DFT results

half-Heusler ErPdBi was studied in revPBE+D3, where its cell volume V (Z = 4) equals 283.9 Å³.

Within r2SCAN+rVV10, V3Ru2Fe2 (R-3m, No. 166) (remark: doubtful) is found to have a conventional cell volume (hexagonal axes, Z = 3) of 269.0 Å³ and a volume per atom of 12.81 Å³.

Within GGA-PBEsol, PdInSb (P3m1, No. 156) is found to have a cell volume V (3 atoms) of 64.61 Å³.

Within GGA-PBEsol, BaSI (C2/m, No. 12) is found to have a volume of the conventional unit cell of 418.7 Å³ and a number of atoms in the cell of 12.

Within GGA-PBEsol, Pd5Cd (P4/mmm) is found to have a unit-cell volume (6 atoms) of 90.95 Å³ and a volume per atom of 15.16 Å³.

Within GGA-PBEsol, Ti4SiC2As (P-6m2, No. 187) is found to have a unit cell volume of 102.1 Å³ and a number of atoms in the cell of 8.

Within r²SCAN, LaPd2Sb2 (P4/nmm, No. 129) is found to have a cell volume of 229.7 Å³, a number of formula units Z of 2 and a volume per atom of 22.97 Å³.

Within r²SCAN, Sr3CaPt2Cu2Al8 (Cm, No. 8) is found to have a unit cell volume (32 atoms) of 685.5 Å³.

Within rVV10, K2CdZnAs2 (P-6m2) is found to have a unit cell volume (6 atoms) of 175.0 Å³ and a volume per atom of 29.17 Å³.

Within r²SCAN, ZrSiTe (P4/nmm, No. 129) (remark: doubtful: it relaxed to a cell whose proportions differ from the given one's by over 8%) is found to have a unit cell volume of 138.4 Å³ and a number of atoms in the cell of 6.

Within r²SCAN, Pb2DyTaO6 (P21/c) is found to have a unit-cell volume of 585.6 Å³ and a number of formula units Z of 4.

Within PET-OMAD-S (machine-learned potential), TiNbGa2 (P4/mmm) is found to have a volume of the unit cell of 62.11 Å³ and a number of formula units Z of 1.

BaSnZrTiO6 (F-43m, No. 216) was studied in MACE-MPA-0 (machine-learned potential), where its unit-cell volume equals 552.4 Å³ and its number of atoms in the cell equals 40.

Na2MgCl4 (Pbam, No. 55) was studied in r2SCAN+rVV10, where its unit cell volume equals 303.9 Å³ and its number of atoms in the cell equals 14.

SrMo2Si2C (P4/mmm, No. 123) was studied in r²SCAN, where its conventional cell volume equals 99.26 Å³, its number of atoms in the cell equals 6 and its volume per atom equals 16.54 Å³.

Within r2SCAN+rVV10, Sb2O2BrCl (P4mm, No. 99) is found to have a unit cell volume of 112.4 Å³, a number of formula units Z of 1 and a volume per atom of 18.73 Å³.

RbLiUBr5 (C2/c, No. 15) was studied in r2SCAN+U, where its unit cell volume (Z = 4) equals 1208 Å³ and its volume per atom equals 37.74 Å³.

Within r²SCAN, Mg2Rh4AlSn (P4/mmm, No. 123) is found to have a unit cell volume of 117.1 Å³, a number of atoms in the cell of 8 and a volume per atom of 14.64 Å³.

Within GGA-PBEsol, PdAu2In2 (P-3m1, No. 164) is found to have a unit cell volume (Z = 1) of 99.94 Å³ and a volume per atom of 19.99 Å³.

Within GGA-PBE, Cu2ZnSiSe4 (I-4, No. 82) is found to have a unit cell volume (Z = 2) of 349.1 Å³ and a volume per atom of 21.82 Å³.

Within GGA-PBEsol, TaRe (Pm-3m) is found to have a unit-cell volume of 31.85 Å³, a number of atoms in the cell of 2 and a volume per atom of 15.93 Å³.

Zn2Hg2SSeTe2 (Fmm2) was studied in Stillinger-Weber (force field), where its conventional cell volume equals 869.9 Å³ and its number of formula units Z equals 4.

Within r2SCAN+U, Gd7V8MoF48 (C2/m, No. 12) is found to have a unit cell volume (128 atoms) of 2140 Å³ and a volume per atom of 16.72 Å³.

Within r²SCAN, FrLi3S2 (P-3m1, No. 164) is found to have a cell volume V (6 atoms) of 197.8 Å³.

Within r²SCAN, Y4Pt3Ga (Pmm2, No. 25) is found to have a conventional cell volume of 179.8 Å³ and a number of atoms in the cell of 8.

NiCu (Cmmm) was studied in SevenNet-l3i5 (machine-learned potential), where its unit cell volume (4 atoms) equals 45.06 Å³ and its volume per atom equals 11.26 Å³.

Within r2SCAN+rVV10, BaBr2 (P4/n, No. 85) is found to have a volume of the conventional unit cell of 1071 Å³, a number of formula units Z of 10 and a volume per atom of 35.70 Å³.

Within GFN1-xTB (tight binding), SnSi6C (P3m1, No. 156) is found to have a conventional cell volume (Z = 1) of 157.2 Å³ and a volume per atom of 19.65 Å³.

Within r2SCAN+rVV10, Y2Pd6Al (C2/m, No. 12) is found to have a cell volume V of 316.3 Å³, a number of atoms in the cell of 18 and a volume per atom of 17.57 Å³.

Rb3ScF6 (Fm-3m) was studied in r2SCAN+rVV10, where its unit cell volume equals 777.6 Å³, its number of atoms in the cell equals 40 and its volume per atom equals 19.44 Å³.

Pt (Fm-3m) was studied in GGA-PBEsol, where its unit cell volume equals 60.50 Å³, its number of atoms in the cell equals 4 and its volume per atom equals 15.13 Å³.

Within r²SCAN, Rb2HfClBr5 (I4mm, No. 107) is found to have a unit cell volume (Z = 2) of 603.8 Å³.